Calculated properties

Compound & Space group & Functional & Result \\
\hline
rhombohedral K4RuN6O12 & R-3 & DFT (r2SCAN) & rms vibrational amplitude of potassium along a single axis at T = 298 K 0.154 Å; rms vibrational amplitude of ruthenium along a single axis at T = 298 K 0.105 Å; rms vibrational amplitude of nitrogen along a single axis at T = 298 K 0.122 Å; rms vibrational amplitude of oxygen along a single axis at T = 298 K 0.158 Å \\
tetragonal ZnGeAs2 & P-4m2 & DFT (r2SCAN) & rms vibrational amplitude of zinc along a single axis at T = 298 K 0.103 Å; rms vibrational amplitude of germanium along a single axis at T = 298 K 0.087 Å; rms vibrational amplitude of arsenic along a single axis at T = 298 K 0.088 Å \\
monoclinic YCaP7O20 & C2/c & DFT (r2SCAN) & rms vibrational amplitude of calcium along a single axis at T = 298 K 0.096 Å; rms vibrational amplitude of yttrium along a single axis at T = 298 K 0.087 Å; rms vibrational amplitude of phosphorus along a single axis at T = 298 K 0.100 Å; rms vibrational amplitude of oxygen along a single axis at T = 298 K 0.146 Å \\
Gd3CuSnS7 & P63 & DFT (r2SCAN) & rms vibrational amplitude of gadolinium along a single axis at T = 298 K 0.099 Å; rms vibrational amplitude of copper along a single axis at T = 298 K 0.125 Å; rms vibrational amplitude of tin along a single axis at T = 298 K 0.093 Å; rms vibrational amplitude of sulfur along a single axis at T = 298 K 0.097 Å \\